Computed values

formula	space group	system	functional	lowest q = 0 optical phonon frequency ν_opt (minus sign if imaginary) [cm⁻¹]	κl,avg (300 K) [W/(m·K)]	in-plane (⊥ c) lattice thermal conductivity at 300 K [W/(m·K)]	κL,c(300 K) [W/(m·K)]	average lattice thermal conductivity of the isotopically pure crystal at 300 K [W/(m·K)]
Ca2SrO3	P-3m1	pressurized to 4 GPa	DFT (PBEsol)	126.7	11.55	12.37	9.910	11.70